Computed values

Formula	Space group	Functional	Bandwidth × quantum efficiency [GHz]	QE at 980 nm [%]
YInSe3	R3m, rhombohedral	a photodiode's simulation (drift-diffusion, with HSE06's gap and carriers and r2SCAN+rVV10's spectrum)	0.00	0.00